ordered Mg0.5Hg0.5S0.75Se0.25 (space group R3m), -3% biaxial strain in the (11-20) plane, other dimensions held / HSE06 / lowest optical phonon at the zone centre (negative if imaginary): 18.91 cm⁻¹